DFT-PBEsol gives Ta₃Os (No. 123) a unit cell volume (4 atoms) of 66.57 Å³ and a volume per atom of 16.64 Å³.